[r2SCAN] LaAg₂SnGe (I4mm, tetragonal): electrons per atom (filled shells, Sn 5s) = 1.4, band centre from the Fermi level (filled shells, Sn 5s) = -7.82 eV, electrons per atom (filled shells, Sn 5p) = 3.0, band centre from the Fermi level (filled shells, Sn 5p) = -2.81 eV, electrons per atom (filled shells, Ge 4s) = 1.5, band centre from the Fermi level (filled shells, Ge 4s) = -8.90 eV